Q: What does HSE give for CaY2O4 (space group Fd-3m)?
A: The formation energy is -3.47 eV per atom.